DFT results

trigonal Hf₃S₅Te in #156 by r²SCAN+rVV10 => volume of the unit cell 213.0 Å³, number of atoms in the cell 9, volume per atom 23.66 Å³
monoclinic VSn₂O₆ in #12 by GAM => volume of the unit cell (18 atoms) 223.6 Å³
monoclinic Hf₂ZrFeIr₂Al₃ in #8 by r2SCAN => volume of the unit cell 601.2 Å³, number of atoms in the cell 36
tetragonal ZrCuSi₂ in #129 by r2SCAN => volume of the unit cell (8 atoms) 123.8 Å³
hexagonal LaCo₆Si₆ in #191 by r2SCAN => volume of the unit cell 163.7 Å³, number of atoms in the cell 13, volume per atom 12.59 Å³
Al2O3 in Cc by r2SCAN => volume of the unit cell 252.0 Å³, number of atoms in the cell 20
HfNi2As in P63/mmc by r2SCAN => volume of the unit cell 111.9 Å³, number of formula units Z 2
Ta2NbRu in P4/mmm by OFR2 => volume of the unit cell (4 atoms) 65.72 Å³
cubic CsHgI₃ in #212 by PBE => volume of the unit cell (20 atoms) 2107 Å³
Nb2RhPt9 in P4/mmm by r2SCAN => volume of the unit cell (Z = 1) 185.2 Å³
Ir7In in Fm-3m by PBEsol => volume of the unit cell (Z = 4) 467.2 Å³
orthorhombic Cs₂AuBi in #63 by HSE06 => volume of the unit cell (Z = 4) 726.1 Å³, volume per atom 45.38 Å³
CdSnCl6 in R-3 by PBEsol => volume of the unit cell (hexagonal axes, 24 atoms) 587.3 Å³
orthorhombic ZnSbS in #62 by PBEsol => volume of the unit cell 300.1 Å³, number of formula units Z 4
tetragonal TiPt₅Si in #123 by PBEsol => volume of the unit cell (Z = 1) 105.1 Å³
cubic Sr₃NBi in #221 by WC => volume of the unit cell (5 atoms) 138.7 Å³
In4BiSb3 in P-43m by PET-OMAD-S (machine-learned potential) => volume of the unit cell 282.4 Å³, number of atoms in the cell 8
ZnGeO3 in Amm2 by rigid-ion Morse (force field) => volume of the unit cell 139.8 Å³, number of formula units Z 2
orthorhombic Ta₂Ni₃PdAu₂ in #24 by PBEsol => volume of the unit cell 450.1 Å³, number of atoms in the cell 32
CuPt-ordered In2PAs in R3m by PET-OMat-S+D3(BJ) (machine-learned potential) => volume of the unit cell (hexagonal axes) 324.6 Å³, number of formula units Z 3
triclinic NaLi₂Ti₃H₃F₁₈ in #1 by r2SCAN => volume of the unit cell 336.7 Å³, number of atoms in the cell 27, volume per atom 12.47 Å³
BaMgAg2In in I-4m2 by PET-MAD-S 1.6 (machine-learned potential) => volume of the unit cell (10 atoms) 263.8 Å³
PbSnAs2 in R3m by PBE+D3(BJ) => volume of the unit cell (hexagonal axes, 12 atoms) 404.6 Å³
zinc-blende InP in F-43m by rSCAN => volume of the unit cell 205.0 Å³, number of formula units Z 4